DFT results

With DFT-r2SCAN, we obtain for Ru<sub>3</sub>Al<sub>2</sub>Sn [P4/mmm] a unit cell volume (Z = 1) of 85.74 Å³ and a volume per atom of 14.29 Å³.
Calculations on Th2PON [Amm2] with DFT-r2SCAN yield a conventional cell volume of 202.5 Å³ and a number of atoms in the cell of 10.
With DFT-r2SCAN, we obtain for La<sub>3</sub>Zn<sub>2</sub>Al<sub>4</sub> [C2/m] a volume of the unit cell (Z = 2) of 438.3 Å³.
Calculations on TaSe2 [P63/mmc] with optB88-vdW yield a unit cell volume (6 atoms) of 138.1 Å³.
With DFT-r2SCAN, we obtain for ZnGeN<sub>2</sub> [R3m] a unit-cell volume (hexagonal axes) of 138.4 Å³ and a number of formula units Z of 3.
With r²SCAN+rVV10, we obtain for CsNaMn<sub>2</sub>P<sub>2</sub> [P4/nmm] a volume of the conventional unit cell of 268.6 Å³ and a number of formula units Z of 2.
With DFT-r2SCAN, we obtain for K5Au4Cl [R-3m] a conventional cell volume (hexagonal axes, Z = 3) of 895.2 Å³.
With r²SCAN+rVV10, we obtain for BaAg<sub>2</sub>AuZn [I4mm] a cell volume of 230.7 Å³ and a number of atoms in the cell of 10.
Calculations on NbV2O6 [P-1] with r²SCAN+U yield a unit-cell volume (Z = 4) of 444.6 Å³.
Calculations on MgMnTiS<sub>4</sub> [Imma] with DFT-r2SCAN yield a unit-cell volume of 560.3 Å³, a number of formula units Z of 4 and a volume per atom of 20.01 Å³.
Calculations on Sc<sub>2</sub>Tc<sub>3</sub>Al [P6<sub>3</sub>/mmc] with DFT-r2SCAN yield a cell volume (12 atoms) of 201.6 Å³.
Calculations on NaLi<sub>3</sub>Ta<sub>4</sub>O<sub>12</sub> [Im-3] with r²SCAN+rVV10 yield a cell volume of 428.0 Å³ and a number of formula units Z of 2.
Calculations on V<sub>6</sub>MoMn [P4/mmm] with DFT-r2SCAN yield a volume of the unit cell of 106.6 Å³, a number of formula units Z of 1 and a volume per atom of 13.32 Å³.
With DFT-r2SCAN, we obtain for La<sub>3</sub>Sn<sub>7</sub> [Cmmm] a unit cell volume (20 atoms) of 577.2 Å³.
Calculations on Li<sub>3</sub>La<sub>3</sub>As<sub>4</sub> [I-43d] with r²SCAN+rVV10 yield a unit cell volume (Z = 4) of 857.2 Å³.
With r²SCAN+rVV10, we obtain for AgPSe<sub>3</sub> [C2/m] a cell volume V (20 atoms) of 469.6 Å³.
With DFT-HSE06, we obtain for TiRhPtCu [Pmmm] a cell volume V of 54.96 Å³, a number of atoms in the cell of 4 and a volume per atom of 13.74 Å³.
Calculations on HfZr<sub>2</sub>TiO<sub>8</sub> [Cmm2] with DFT-PBEsol yield a cell volume of 288.5 Å³ and a number of formula units Z of 2.
Calculations on Sb<sub>4</sub>Se<sub>4</sub>Br<sub>3</sub>Cl [P3m1] with r²SCAN+D3(BJ) yield a unit cell volume (12 atoms) of 354.3 Å³.
With GFN1-xTB (tight binding), we obtain for Bi<sub>4</sub>STe<sub>5</sub> [Cm] a unit cell volume of 576.0 Å³, a number of formula units Z of 2 and a volume per atom of 28.80 Å³.
With r²SCAN+rVV10, we obtain for SrAg<sub>2</sub>SnSe<sub>3</sub>S [P1] a cell volume (Z = 1) of 205.7 Å³ and a volume per atom of 25.71 Å³.
With PBEsol+D3(BJ), we obtain for La<sub>3</sub>Au<sub>3</sub>As<sub>2</sub>PH<sub>3</sub> [R3] a unit cell volume (hexagonal axes, Z = 3) of 610.3 Å³ and a volume per atom of 16.95 Å³.
With MACE-MPA-0 (machine-learned potential), we obtain for Fe<sub>4</sub>Co<sub>3</sub>Mn [Pmmm] a cell volume V of 92.36 Å³, a number of formula units Z of 1 and a volume per atom of 11.54 Å³.
With DFT-r2SCAN, we obtain for BaIr<sub>2</sub>B<sub>2</sub> [I4/mmm] a unit cell volume of 177.7 Å³ and a number of formula units Z of 2.
With r²SCAN+rVV10, we obtain for Ag<sub>2</sub>ZnPtS<sub>4</sub> [P1] a cell volume V (Z = 10) of 1558 Å³.
With DFT-HSE06, we obtain for K<sub>2</sub>MnPdF<sub>6</sub> [Fm-3m] a unit cell volume (Z = 4) of 612.4 Å³.
Calculations on Cs<sub>3</sub>Ag<sub>3</sub>As<sub>2</sub> [R-3m] with r²SCAN+rVV10 yield a unit cell volume (hexagonal axes) of 771.4 Å³ and a number of atoms in the cell of 24.
Calculations on VRuAs [F-43m] with DFT-r2SCAN yield a conventional cell volume (12 atoms) of 190.6 Å³.
With DFT-r2SCAN, we obtain for MgAl2GeN4 [I-42m] a volume of the unit cell (Z = 2) of 176.6 Å³.
Calculations on PbSnSe<sub>2</sub> [R-3m] with PBEsol+SOC yield a unit cell volume (hexagonal axes) of 326.2 Å³ and a number of atoms in the cell of 12.
With r²SCAN+U, we obtain for Li<sub>6</sub>Ni<sub>2</sub>MnSc<sub>2</sub>VMo<sub>4</sub>O<sub>16</sub> [P222] a cell volume of 317.4 Å³ and a number of formula units Z of 1.
With SevenNet-0 (machine-learned potential), we obtain for Ge<sub>4</sub>N<sub>4</sub>OS [Cm] a cell volume of 300.2 Å³, a number of atoms in the cell of 20 and a volume per atom of 15.01 Å³.